Computed values

Calculations on Cr2 O6 Sr3 (space group R3̄c, No. 167) with PBE+U yield a volume of the conventional unit cell (hexagonal axes, Z = 6) of 894.3 Å³. With PET-OMat-S (machine-learned potential), we obtain for Co7 Mn1 (space group P4/mmm, No. 123) a cell volume V of 88.39 Å³, a number of atoms in the cell of 8 and a volume per atom of 11.05 Å³. With LDA, we obtain for Cr1 La2 Sc1 (space group Pmm2, No. 25) a unit cell volume (4 atoms) of 95.86 Å³. With PBE, we obtain for Dy2Co12P7 (space group P-6) a unit cell volume (Z = 1) of 251.4 Å³.